Calculated properties

When Al4Ni2CoRu (space group No. 47) is calculated with PET-OMat-S (machine-learned potential), the volume of the conventional unit cell (8 atoms) is 98.78 Å³.